At the r2SCAN meta-GGA level, Ni₄CuGa₃ (P4/mmm, No. 123) shows a free-carrier plasma frequency of 5.62 eV, a Fermi velocity v_F (rms) of 4.84 ×10⁵ m/s, a ρλ of 9.27 ×10⁻¹⁶ Ω m², a smallest principal plasma frequency of 5.16 eV, a largest principal plasma frequency of 6.43 eV and a resistivity–mean free path product along the best axis of 8.49 ×10⁻¹⁶ Ω m².
According to r2SCAN meta-GGA, Hg substituting for Ga in SrPtGa (P6̄m2, No. 187) (1 of 8 replaced) has an average DOS within approximately ±0.4 eV of the Fermi level of 0.549 states/eV per atom.
At the r2SCAN+rVV10 level, CaTa₄O₁₁(112̄2) covered by TbZn(100) (remark: this method failed a lab check: work of separation) shows a work of separation (WoS) of 2.55 J m-2.
At the r2SCAN+rVV10 level, CrUSe₄ (P2/m, No. 10) shows a maximum sphere-projected spin moment of 2.89 μB.
At the HSE06+D3 level, AuC2N3 (Cmcm) (-2.4% biaxial strain in the (001) plane) shows a computed band gap of 3.49 eV.
According to r2SCAN meta-GGA, BaAuGe (P2₁3, No. 198) has a solar-weighted absorptance of an optically thick sample of 54 %, a daylight transmission at 10 nm thickness of 35 % and a mean ε2 over 800–2500 nm (interband only, no Drude term) of 26.
At the r2SCAN+D3(BJ) level, Al₂Se₃ (Cmc2₁, No. 36) shows a directionally averaged hole effective mass (harmonic mean) of 0.749 m_e, a G_Hill of 21.59 GPa and an E_VRH of 54.60 GPa.
According to HSE06 hybrid DFT, rocksalt ScP has an average DOS within approximately ±0.4 eV of the Fermi level of 0.058 states/eV per atom.
At the HSE06@PBE level, PbSb₂O₆ (P3̄1m, No. 162) (uniaxial strain ∥ [11̄00]: +0.75%) shows a computed smallest direct gap of 3.450 eV.
At the r2SCAN+U level, the (100) dittmarite-type KNiPO₄·H₂O surface (terminated by O over H) shows a sphere-integrated magnetic moment of the topmost nickel atoms of 1.65 μB.
According to r2SCAN meta-GGA, ordered BaHf₀.₁₂₅Ti₀.₈₇₅O₃ (I4mm, No. 107) has a density of 6.31 g/cm³.
At the HSE06 hybrid DFT level, a H interstitial in zincblende Si₀.₅Ge₀.₅ (ordered mixed crystal) (remark: shallow levels aren't counted) shows a max. stable charge state of 1 e and a lowest stable net charge of -1 e.
At the r2SCAN with HSE06 band edges level, a Nd antisite on the Mo site in beta-RbNdMo₂O₈ (in the growth limit that most favours this defect) shows a defect formation energy at the valence band maximum (q = -3) of 14.50 eV.
According to r2SCAN meta-GGA, Ca₇Tl₃N₂ (Cmmm, No. 65) has a stiffness coefficient c11 of 84.9 GPa, a stiffness coefficient c12 of 26.5 GPa, a stiffness coefficient c13 of 32.6 GPa, a stiffness coefficient c22 of 67.7 GPa, a stiffness coefficient c23 of 35.6 GPa and a stiffness coefficient c33 of 86.6 GPa.
At the optB88-vdW level, NbZn (P21/m) (on the lattice of MoZn) shows an average DOS within approximately ±0.2 eV of the Fermi level of 0.615 states/eV per atom.
At the r2SCAN meta-GGA level, A-site-ordered spinel CuInCr₄Se₈ (600 K) shows a lattice thermal conductivity κ_L of 3.4 W m-1 K-1, a κ_L (isotopically pure) of 3.5 W m-1 K-1, a lattice thermal conductivity at a grain size of 100 nm of 2.3 W m-1 K-1, a lattice thermal diffusivity of 1.8 mm²/s, a C_V per unit volume of 1.90 MJ/(m³ K) and a heat-capacity-weighted anharmonic linewidth (% of frequency) of 2.3.
At the r2SCAN meta-GGA level, Y2Ir3Ge4 (Cmce) shows a density of states at the Fermi energy including spin-orbit interaction of 0.37 per eV per atom.
At the r2SCAN+rVV10 level, MnMo₂Se₄S₂ (Cc, No. 9) shows a ∂E_g/∂p of -36.2 meV/GPa, a computed band gap volume deformation potential of 1.31 eV, a computed logarithmic volume derivative of the minimum direct bandgap of 1.91 eV, a volume dependence of the magnetic moment, ∂ln m/∂ln V of 0.38 and an inverse volume compressibility of 36.2 GPa.
At the r2SCAN+rVV10 level, Tl₂PdAs₄Se₆S₂ (Cm, No. 8) shows an a-axis lattice thermal conductivity at room temperature (r2SCAN, phonon BTE) of 0.18 W m-1 K-1, a κ_L along b at room temperature (r2SCAN, phonon BTE) of 0.29 W m-1 K-1, a r2SCAN BTE lattice thermal conductivity along c at room temperature of 0.37 W m-1 K-1, a r2SCAN BTE mean free path Λ_50 at 50% thermal conductivity accumulation at room temperature of 2.0 nm, an isotropic average of the lattice thermal conductivity tensor at room temperature without isotopic disorder (phonon Boltzmann equation, r2SCAN meta-GGA) of 0.28 W m-1 K-1 and a four-phonon scattering rate of heat-carrying phonons normalized to their total rate at room temperature (Boltzmann equation, r2SCAN functional) of 21.4 %.
According to r2SCAN+rVV10, Cu₃Ge(100) covered by Ta₆S(001) has a work of separation (WoS) of 4.38 J m-2, a shortest interatomic distance across the interface of 2.59 Å and a ΔΦ (film relative to the substrate) of -1.18 eV.
At the DD-r2SCANH with spin-orbit coupling level, ordered Hg₀.₅Zn₀.₅Se₀.₅S₀.₅ (I2₁2₁2₁, No. 24) shows a computed band gap of 1.33 eV.
According to DFT (PBEsol), NaHg₂GaS₄ (Ama2, No. 40) has a volume of 24.2 Å³/atom.
According to r2SCAN+rVV10, Sn3TeSe8 (R-3m) has an averaged Sn self-IFC of 137 N/m, an averaged Te self-IFC of 134 N/m and an averaged Se self-IFC of 94 N/m.
According to r2SCAN+rVV10, TcI3Br (P21/m) has a main component V_zz of the EFG tensor at Tc of -11.5 ×10²¹ V/m², a Tc quadrupolar asymmetry parameter η_Q of 0.09, a magnitude of e²qQ/h at the Tc site of 35.9 MHz, a highest ν_NQR(Tc) of 5.98 MHz, a main component V_zz of the EFG tensor at Br of 30.7 ×10²¹ V/m² and a Br quadrupolar asymmetry parameter η_Q of 0.01.
At the r2SCAN+rVV10 level, a neutral Ga-site vacancy in ordered In₀.₅Ga₀.₅Sb (I4̄2d, No. 122) (Ga-rich regime) shows an energy of formation of 2.12 eV.
According to HSE06 hybrid DFT, CuMgO2 (P21/m) has a largest sphere-integrated Cu moment magnitude of 0.72 μB and a largest sphere-integrated O moment magnitude of 0.15 μB.
At the r2SCAN meta-GGA level, Y₆Mg₅Sb (Cmmm, No. 65) shows a 450 nm reflectance of 53 %, a 550 nm reflectance of 55 %, a 633 nm reflectance of 58 % and a 650 nm reflectance of 59 %.
At the r2SCAN meta-GGA level, Ga₂Te₅ (I4/m, No. 87) ((001) plane strained biaxially by -2.4%) shows a lowest zone-centre optic mode frequency (negative when imaginary) of 70.04 cm⁻¹, a Tr(κ_L)/3 at room temperature of 3.425 W m-1 K-1, a κ_ph(300 K) perpendicular to the c axis of 2.837 W m-1 K-1, a c-axis phonon thermal conductivity κ_ph at room temperature of 4.599 W m-1 K-1 and an isotropic average of the lattice thermal conductivity tensor at room temperature in the absence of isotopic disorder of 3.490 W m-1 K-1.
At the r2SCAN+rVV10 shifted to the HSE06 gap level, Ba₂CaGa₂As₄ (C2/m, No. 12) shows a computed onset–gap separation (E_onset − E_gap) of 0.09 eV, an absorption threshold for vertical transitions at α = 10 μm⁻¹ of 1.97 eV, an α_direct at λ = 589 nm of 11 per μm and a η_max of an ideal 0.5 μm thick solar cell (direct transitions only) of 13.5 %.
At the r2SCAN meta-GGA level, K₂MgH₄ (I4/mmm, No. 139) shows a density of 1.63 g/cm³, a formation energy with respect to competing phases of -6 meV atom⁻¹ and a cohesion energy of 2.17 eV per atom.
According to r2SCAN meta-GGA, MgMnRh₂ (Fm3̄m, No. 225) has a ΔE_f of -0.47 eV per atom.
According to r2SCAN meta-GGA, Y3Ni4Zn2 (Amm2) (remark: metallic, and in good metals electrons carry most of the heat) has a bulk modulus divided by modulus of rigidity of 3.04, a speed of sound (longitudinal) of 4.55 km s⁻¹, a shear sound velocity of 2.18 km s⁻¹, an average sound velocity of 2.45 km s⁻¹, a θ_Debye of 283 K and a minimum lattice thermal conductivity of 0.75 W m-1 K-1.